Simulation summary

PET-MAD-S 1.6 (machine-learned potential) predicts that AsBiHg3Na2Rb in P3m1 has a unit cell volume (Z = 1) of 247.5 Å³.
HSE06 gives beta-quartz O2Si a unit cell volume (Z = 3) of 123.1 Å³.